| crystal | space group | method | result |
|---|---|---|---|
| rock-salt zinc sulfide | - | PET-OMat-S (machine-learned potential) | conventional cell volume 133.4 Å³; number of atoms in the cell 8; volume per atom 16.67 Å³ |
| NiCo2SnO6 | R3 | r²SCAN+U+rVV10 | conventional cell volume (hexagonal axes) 291.6 Å³; number of atoms in the cell 30; volume per atom 9.720 Å³ |
| Sb4As2Se3 | P-3m1 | optB86b-vdW | conventional cell volume (Z = 1) 240.6 Å³; volume per atom 26.73 Å³ |
| fluorite-type magnesium fluoride | Fm-3m | DFT (LDA) | conventional cell volume (Z = 4) 113.9 Å³ |
| Sn2SSe | P4/mmm | DFT (PBEsol) | conventional cell volume 99.83 Å³; number of formula units Z 1 |
| Ni2AlSi | Fm-3m | TM | conventional cell volume 177.9 Å³; number of formula units Z 4 |
| AgRa2ReO6 | Fm-3m | MS-PBEl | conventional cell volume 639.5 Å³; number of formula units Z 4 |
| Nd2Pt3Sn5 | Cmc21 | DFT (r2SCAN) | conventional cell volume (40 atoms) 901.2 Å³ |
| Sm2NiSnO6 | P21/c | r²SCAN+U | conventional cell volume 246.4 Å³; number of atoms in the cell 20 |
| germanium selenide | P63/mmc | DFT (LDA) | conventional cell volume 85.20 Å³; number of formula units Z 2; volume per atom 21.30 Å³ |
| BaMg4SnSb2 | R-3m | hybrid DFT (HSE06) | conventional cell volume (hexagonal axes) 718.3 Å³; number of atoms in the cell 24; volume per atom 29.93 Å³ |
| NaLiBe2F6 | C2/c | DFT (PBE) | conventional cell volume (40 atoms) 422.0 Å³ |
| KEuOs4P4 | P4/mmm | DFT (r2SCAN) | conventional cell volume 190.4 Å³; number of formula units Z 1 |
| Sc3ZrO | Pm-3m | PET-OMAD-S (machine-learned potential) | conventional cell volume (Z = 1) 89.51 Å³ |
| CuAl5 | C2/m | MACE-MPA-0 (machine-learned potential) | conventional cell volume (Z = 2) 186.7 Å³; volume per atom 15.56 Å³ |
| BaMn2As2 | I4/mmm | hybrid DFT (HSE06) | conventional cell volume 241.6 Å³; number of atoms in the cell 10 |
| Ir2Al3 | I4/mmm | WC | conventional cell volume (10 atoms) 139.2 Å³ |
| Na2ClF | P4/mmm | SevenNet-l3i5 (machine-learned potential) | conventional cell volume (Z = 1) 76.26 Å³; volume per atom 19.06 Å³ |
| InGaS3 | R32 | SevenNet-l3i5+D3(BJ) (machine-learned potential) | conventional cell volume (hexagonal axes) 608.2 Å³; number of atoms in the cell 30 |
| Ag2Cu2TiS4 | I-42m | DFT (r2SCAN) | conventional cell volume (Z = 2) 357.2 Å³ |
| Ca2ZrTaO6 | Fm-3m | AM05 | conventional cell volume (40 atoms) 529.8 Å³; volume per atom 13.24 Å³ |
| Ta7Ir | Pm-3 | DFT (r2SCAN) | conventional cell volume (8 atoms) 141.1 Å³ |
| H-phase Ti2AlN | - | PET-OMAD-S (machine-learned potential) | conventional cell volume (Z = 2) 102.9 Å³; volume per atom 12.86 Å³ |
| Eu3Bi2 | P-3m1 | PBEsol+U | conventional cell volume (5 atoms) 188.5 Å³ |
| α-cristobalite germanium dioxide | P41212 | r²SCAN+D3(BJ)-ATM | conventional cell volume 171.6 Å³; number of formula units Z 4; volume per atom 14.30 Å³ |
| Rb10MnGa3Al6O20(OH)4 | P1 | r²SCAN+rVV10 | conventional cell volume 713.8 Å³; number of atoms in the cell 48; volume per atom 14.87 Å³ |
| ellisite (Tl3AsS3) | R3m | PET-OMat-S (machine-learned potential) | conventional cell volume (hexagonal axes) 613.7 Å³; number of formula units Z 3 |
| Ca15Ge17O48 | P1 | DFT (r2SCAN) | conventional cell volume 972.0 Å³; number of atoms in the cell 80 |
| Ge5S3Se2 | Immm | MACE-MPA-0 (machine-learned potential) | conventional cell volume 425.0 Å³; number of formula units Z 2 |
| Ba3Au3Zn8 | Immm | DFT (r2SCAN) | conventional cell volume 658.3 Å³; number of formula units Z 2 |
| Er2Rh9B6 | P6/mmm | DFT (r2SCAN) | conventional cell volume (Z = 1) 227.1 Å³; volume per atom 13.36 Å³ |
| layered LiMoO2 | R-3m | DFT (PBEsol) | conventional cell volume (hexagonal axes) 105.6 Å³; number of formula units Z 3 |